Simulation summary

[r2SCAN meta-GGA] (010) SnGeO4 surface in Cmmm, outermost layer O, subsurface SnGeO2, from the bulk band edges: VBM depth below vacuum = 8.05 eV